Sc<sub>5</sub>ZrNi<sub>6</sub> [Cmmm] | r²SCAN | resistivity times mean free path along worst axis 9.42 ×10⁻¹⁶ Ω m²
ReTc<sub>2</sub>Se<sub>4</sub> [P1] | r²SCAN | resistivity times mean free path along worst axis 479 ×10⁻¹⁶ Ω m² | spin polarisation of current 72 %
Sc<sub>5</sub>Ga<sub>6</sub>Al [Immm] | r²SCAN | resistivity times mean free path along worst axis 39.1 ×10⁻¹⁶ Ω m²
Ti<sub>2</sub>AuGa [Cmmm] | r²SCAN | resistivity times mean free path along worst axis 24.8 ×10⁻¹⁶ Ω m²
TaW3 [Cmmm] | r²SCAN | resistivity times mean free path along worst axis 12.8 ×10⁻¹⁶ Ω m²
TaNb<sub>14</sub>Rh [P4/mmm] | r²SCAN | resistivity times mean free path along worst axis 6.66 ×10⁻¹⁶ Ω m²
CeYGa<sub>3</sub> [Cmcm] | r²SCAN | resistivity times mean free path along worst axis 63.5 ×10⁻¹⁶ Ω m²
SrPt<sub>2</sub>GeSi [P4/nmm] | r²SCAN | resistivity times mean free path along worst axis 89.2 ×10⁻¹⁶ Ω m²
BaCu<sub>2</sub>InS<sub>4</sub> [I-42m] | r²SCAN | resistivity times mean free path along worst axis 104 ×10⁻¹⁶ Ω m² | spin polarisation of current -34 %
La<sub>5</sub>SnGe<sub>2</sub> [I4/mcm] | r²SCAN | resistivity times mean free path along worst axis 54.8 ×10⁻¹⁶ Ω m² | spin polarisation of current 33 %
La<sub>2</sub>Cu<sub>4</sub>Ge<sub>3</sub>Si [P-4m2] | r²SCAN | resistivity times mean free path along worst axis 23.6 ×10⁻¹⁶ Ω m²
MgAg<sub>9</sub>In<sub>2</sub> [P4/mmm] | r²SCAN | resistivity times mean free path along worst axis 13.8 ×10⁻¹⁶ Ω m²
La<sub>2</sub>RhCu [Amm2] | r²SCAN | resistivity times mean free path along worst axis 19.3 ×10⁻¹⁶ Ω m²
La3Se2S [I4/mmm] | r2SCAN+rVV10 | resistivity times mean free path along worst axis 16.4 ×10⁻¹⁶ Ω m²
Ga2Al5 [R-3m] | r²SCAN | resistivity times mean free path along worst axis 5.40 ×10⁻¹⁶ Ω m²
YMg<sub>10</sub>Ag<sub>2</sub> [Fmmm] | r²SCAN | resistivity times mean free path along worst axis 15.7 ×10⁻¹⁶ Ω m²